Calculated properties

[r2SCAN] CuHgSeCl [Pbam]: K/G = 2.90, longitudinal speed of sound = 2.80 km s⁻¹, transverse sound velocity = 1.36 km s⁻¹, average sound velocity = 1.53 km s⁻¹, Debye temperature = 158 K, amorphous limit of the lattice thermal conductivity = 0.37 W/m·K
[r2SCAN] Ti5Rh3 [P4/mmm]: resistivity–mean free path product along the worst axis = 45.8 ×10⁻¹⁶ Ω m²
[r2SCAN] RuP3 [P-1], at T = 600 K: frequency at 50% cumulative lattice thermal conductivity = 98 cm-1, frequency at 90% cumulative lattice thermal conductivity = 189 cm-1
[r2SCAN] Ti3Mn2Ag [P4/mmm]: resistivity–mean free path product along the worst axis = 16.5 ×10⁻¹⁶ Ω m²
[PBEsol+DMFT] SrTiGe [P4/nmm]: calculated energy gap = 0.00 eV
[PBEsol] MnRu4Pb3 [I4/mmm], -0.8% biaxial strain in the (001) plane: atomic volume = 16.4 A^3/atom
[r2SCAN] LiAg6F12 [P-1]: elastic shear modulus = 15 GPa, Young's modulus of elasticity = 40 GPa
[r2SCAN+rVV10 with HSE06 band edges] (benzene)tricarbonylchromium (C9H6CrO3) [P21/m], F-for-O substitution, Wyckoff position 4f (0.43, 0.06, 0.28), chemical potentials set by the host's decomposition products: midgap formation energy = 3.37 eV
[r2SCAN+rVV10] SrLa4Te5 [I4/mmm]: Re(ε) at 633 nm = 0.69, absorptive part ε2 of the complex permittivity for 633 nm light = 3.6
[PET-OMat-S (machine-learned potential)] Ta2WNbC2 [Pm]: lowest zone-center optical phonon frequency (negative if imaginary) = 112.7 cm-1
[r2SCAN] crystalline Re3Hf gate electrode on a-ZrO2 (remark: a learned potential made the glass): work function Φ of the detached electrode = 4.265 eV, unrelaxed work of adhesion = 3.840 J/m^2
[PBEsol] SrRhP [P63/mmc]: ΔHf = -0.94 eV per atom
[r2SCAN] BaMg2Sn2O7 [I4/mmm]: bulk modulus B = 155 GPa
[TASK] Mg2Sn2AsP3 [C2]: calculated difference between the minimum direct gap and the fundamental gap with the TASK functional = 0.02 eV
[r2SCAN] WC-type hafnium mononitride: ΔHf = -1.53 eV per atom; vs experiment: HfN (B1, Fm-3m): formation enthalpy -88.2 kcal/mol, or -1.91 eV/atom (298 K)
[r2SCAN+rVV10] C12H24CoN18O10 [P-1]: electron band mass = 33.00 m0
[HSE06 + spin-orbit coupling] Cu2Al2Te3S [C2], electrons: max. power factor/τ (T = 300 K) = 8.8 ×10¹⁰ W/(m K² s), max. power factor/τ (T = 600 K) = 30 ×10¹⁰ W/(m K² s), max. power factor/τ (T = 900 K) = 55 ×10¹⁰ W/(m K² s)
[r2SCAN with HSE06 band edges] BaSi6ON8 [Imm2], K on Ba's site (remark: further charges may be stable): (0/1-) level relative to the valence band maximum = 1.08 eV, (0/1-) level's depth below the conduction band minimum = 4.54 eV
[r2SCAN+rVV10] LiCaBrCl2 [P21/m]: ΔHf = -2.33 eV per atom
[the RPA on the bulk modulus (on r2SCAN's orbitals)] Ga5P3Se2S [Pmm2]: RPA bulk modulus = 64 GPa
[a search for hops corrected in HSE06 (with a learned potential, which alone relaxed some or all structures)] chalcopyrite magnesium germanium arsenide, ion: Mg, by: vacancy, directions: 1: HSE06 migration energy for vacancy-mediated Mg diffusion along the most favorable pathway = 0.72 eV
[r2SCAN] TbCu4Au [F-43m], 197Au Mössbauer spectrum: QS(Au) = 0.00 mm/s
[r2SCAN-L] MnP-type tungsten phosphide [Pnma], (010)-plane biaxial strain: +2%: electronic density of states near the Fermi level (within about 0.2 eV) = 0.511 states/eV per atom, E(ε) − E(0) = 15.71 meV per atom, ⟨σ∥⟩ (tension positive) = 8.379 GPa
[r2SCAN+U] NiGa2VO6 [C2/c]: energy above the convex hull = 45 meV per atom, density = 5.37 g cm⁻³
[r2SCAN] CuIrS2 [P2/m]: energy above the convex hull = 87 meV per atom, cohesive energy per atom = 4.58 eV per atom, density = 7.91 g cm⁻³, ΔHf (incl. SOC) = -0.348 eV per atom
[PBEsol] UPb3 [P4/mmm]: magnetic moment per atom = 0.00 μ_B/atom
[r2SCAN] CaMgZn [P-62m]: g(EF) = 0.70 per eV per atom
[r2SCAN] BiIn2RuO8 [Cmmm]: mean Bader effective charge QB of Bi = 2.51 e, mean Bader effective charge QB of In = 2.03 e, mean Bader effective charge QB of Ru = 2.15 e, mean Bader effective charge QB of O = -1.09 e
[r2SCAN] Li2ZrN2 [P-3m1]: ΔHf = -1.31 eV per atom
[r2SCAN] C2Si3 [R3m]: electronic density of states near the Fermi level (within about 0.2 eV) = 0.135 states/eV per atom
[r2SCAN+rVV10] LaPdIn [P-62m]: ΔHf = -0.88 eV per atom
[r2SCAN+rVV10] C12H20N2O6 [P-1]: n(N 2p) per atom summed over filled states = 3.6, centroid of the occupied N 2p PDOS (E_VBM = 0) = -4.81 eV